Calculated properties

Within r²SCAN with spin–orbit coupling, BaMn3O14P4 in P21/c, monoclinic is found to have a magnetocrystalline anisotropy constant of 0.036 MJ/m³, a magnetic anisotropy ΔE of 0.021 meV per magnetic atom and a spin magnetization μ₀M of 0.21 T.
Within r²SCAN with spin–orbit coupling, F6GaLiMn in P-31c, trigonal is found to have a magnetocrystalline anisotropy constant of -0.16 MJ/m³ and a magnetic anisotropy ΔE of -0.098 meV per magnetic atom.